Calculated properties

- Ni2CoSe3 [P63/mcm], double counting: fixed, kelvin: 600: PBEsol+DMFT at 600 K with a fixed double counting, paramagnetic DMFT spectral gap in the paramagnetic state 0.0 eV, mass enhancement m*/m from DFT+DMFT 2.0, DMFT Sommerfeld coefficient C<sub>el</sub>/T per formula unit 25.5 mJ/(mol K²), largest long-lived local moment of the paramagnet along a single axis from dynamical mean-field theory 0.7 μB, largest DMFT instantaneous on-site magnetic moment (z component) 1.57 μB
- KMn<sub>4</sub>As<sub>3</sub> [P4/mmm, no. 123]: r2SCAN+rVV10 electron effective mass 2.35 m0